First-principles data

TaFeOsGa [#216] by r²SCAN => energy spacing of the two uppermost valence bands 0.00 eV
W₁₂O₃₂N [#38] by r²SCAN => rigidity modulus 95 GPa, E 248 GPa
ZrW2O8 [P213], F on O's site, site 4a at 0.48 0.48 0.48, in the growth that favours it most by r2SCAN with HSE06 band edges => formation energy for EF in the middle of the band gap -0.37 eV
La₃NiO [#221] by HSE06 => computed band gap 0.00 eV